We ran PW91 on the gallium nitride GaN and found that its conventional cell volume (Z = 2) is 48.44 Å³.